orthorhombic PtSnSe (Pca2<sub>1</sub>) was studied in r2SCAN, where its optical permittivity ε<sub>opt</sub> equals 20.4, its vibrational part of the static dielectric constant equals 6.59, its n equals 4.52, its n<sub>max</sub> − n<sub>min</sub> equals 0.083, its sub-gap reflectivity R equals 0.407 and its electronic polarizability volume equals 13.0 Å³ per formula unit.
Within r2SCAN, tetragonal BaSm<sub>2</sub>PtO<sub>5</sub> (P4/mbm) is found to have an optical permittivity ε<sub>opt</sub> of 5.17, a vibrational part of the static dielectric constant of 18.1, a n of 2.27, a n<sub>max</sub> − n<sub>min</sub> of 0.085, a sub-gap reflectivity R of 0.151 and an electronic polarizability volume of 18.3 Å³ per formula unit.